Computed values

When tetragonal Fe5Si (P4/mmm, #123) is calculated with PBEsol (remark: doubtful: it relaxed to a cell whose proportions differ from the given one's by over 8%), the unit-cell volume is 64.07 Å³ and the number of atoms in the cell is 6. We ran HSE06 on InAl3BAs5 (Cm) and found that its volume of the unit cell (20 atoms) is 434.4 Å³. We ran r²SCAN on tetragonal MgGaGe (P4/nmm, #129) and found that its unit-cell volume is 118.7 Å³ and its number of formula units Z is 2. We ran PBEsol on Sr2ZrTiO6 (P4/mmm) and found that its cell volume is 129.7 Å³ and its number of formula units Z is 1.